According to r²SCAN+rVV10, magnesium indium selenide (Mg2In2Se5) in P-3m1 (at 300 K) has a median group velocity of heat-carrying phonons along the direction of lowest thermal conductivity of 1.2 km/s and a median lifetime of phonons carrying heat along the worst-conducting direction of 53 ps.
According to r²SCAN+rVV10, Ba2PCl in R-3m (at 300 K) has a median speed of the phonons responsible for heat conduction along the easiest heat-flow direction of 1.4 km/s and a median lifetime of the phonons responsible for heat conduction along the easiest heat-flow direction of 8.9 ps.
According to r²SCAN+rVV10, ZnSnSbAs in R3m (at 600 K) has a median group velocity of heat-carrying phonons along the direction of lowest thermal conductivity of 1.2 km/s and a median lifetime of phonons carrying heat along the worst-conducting direction of 34 ps.
At the r²SCAN+rVV10 level, MoO2F2 in Cmcm (at 300 K) shows a median group velocity of heat-carrying phonons along the direction of lowest thermal conductivity of 1.3 km/s and a median lifetime of phonons carrying heat along the worst-conducting direction of 2.9 ps.
At the DFT-r2SCAN level, ZnAuF5 in P-1 (at 300 K) shows a median group velocity of heat-carrying phonons along the direction of lowest thermal conductivity of 1.2 km/s and a median lifetime of phonons carrying heat along the worst-conducting direction of 4.9 ps.
At the r²SCAN+rVV10 level, HgLiPO4 in P-42_1m (at 300 K) shows a median group velocity of heat-carrying phonons along the direction of lowest thermal conductivity of 1.4 km/s and a median lifetime of phonons carrying heat along the worst-conducting direction of 44 ps.
At the DFT-r2SCAN level, Y2CuP2O in C2/m (at 300 K) shows a median group velocity of heat-carrying phonons along the direction of lowest thermal conductivity of 2.0 km/s and a median lifetime of phonons carrying heat along the worst-conducting direction of 14 ps.
According to r²SCAN+U, indium molybdenum oxide (InMoO4) in C2/c (at 300 K) has a median speed of the phonons responsible for heat conduction along the easiest heat-flow direction of 2.3 km/s and a median lifetime of the phonons responsible for heat conduction along the easiest heat-flow direction of 6.1 ps.